Sr$_{2}$NiGe$_{2}$O$_{7}$ (P2$_{1}$2$_{1}$2) | r2SCAN meta-GGA (remark: another spin order may be lower) | magnetic moment per formula unit: 2.00 μB
Ba3Co2O6(O2) (P2/m) | r2SCAN+U | magnetic moment per formula unit: 0.00 μB
Ce$_{6}$CO$_{5}$ (C2/m) | r2SCAN meta-GGA | magnetic moment per formula unit: 0.00 μB
Fe$_{2}$CoCu (Cmcm) | DFT (PBEsol) (remark: another spin order may be lower) | magnetic moment per formula unit: 6.64 μB
AuSb (P6$_{3}$/mmc) | r2SCAN+rVV10 | magnetic moment per formula unit: 0.00 μB
Cs$_{2}$TlYCl$_{6}$ (Fm$\bar{3}$m) | r2SCAN+rVV10 | magnetic moment per formula unit: 0.00 μB
Dy$_{2}$Pd$_{4}$PbBi (P4/mmm) | r2SCAN meta-GGA (remark: 4f moments left out) | magnetic moment per formula unit: 0.00 μB
MgHgSn$_{2}$P$_{4}$ (I$\bar{4}$) | r2SCAN+rVV10 | magnetic moment per formula unit: 0.00 μB
SrB4O7 (C2) | DFT (PBE) | magnetic moment per formula unit: 0.00 μB
Zr$_{4}$BN (Imma) | r2SCAN meta-GGA | magnetic moment per formula unit: 0.00 μB
AgSrO$_{2}$ (P4/mmm) | r2SCAN+rVV10 | magnetic moment per formula unit: 0.00 μB
scheelite-type KReO$_{4}$ | r2SCAN meta-GGA | magnetic moment per formula unit: 0.00 μB
SrY$_{2}$B$_{15}$H$_{2}$ (I4/mmm) | r2SCAN meta-GGA | magnetic moment per formula unit: 0.00 μB
MnPt$_{2}$Ni$_{9}$ (P$\bar{3}$m1) | DFT (PBE) (remark: another spin order may be lower) | magnetic moment per formula unit: 9.00 μB
Ho3NiAl3Si2 (P-62m) | DFT (PBE) (remark: 4f moments left out) | magnetic moment per formula unit: 0.00 μB
PbGa$_{2}$PaBr$_{8}$ (P2/m) | r2SCAN+rVV10 | magnetic moment per formula unit: 1.00 μB
PdPb (Pm$\bar{3}$m) | DFT (PBEsol) | magnetic moment per formula unit: 0.00 μB
NaPbLaCl$_{6}$ (P$\bar{6}$) | r2SCAN+rVV10 | magnetic moment per formula unit: 0.00 μB
Hf$_{5}$Cu$_{3}$ (P4/mmm) | r2SCAN meta-GGA (remark: the magnetic order is undecided) | magnetic moment per formula unit: 0.41 μB
BeCN$_{2}$ (I$\bar{4}$2d) | r2SCAN+rVV10 | magnetic moment per formula unit: 0.00 μB
YTiSbO$_{6}$ (Pna2$_{1}$) | HSE06 hybrid DFT | magnetic moment per formula unit: 0.00 μB
PrIrGe (Pnma) | PBEsol+SOC (remark: other calculations of this phase find no net moment) | magnetic moment per formula unit: 2.02 μB
CdS$_{2}$ (Pnnm) | r2SCAN+rVV10 | magnetic moment per formula unit: 0.00 μB
CsBeSiH$_{5}$ (C2/m) | r2SCAN meta-GGA | magnetic moment per formula unit: 0.00 μB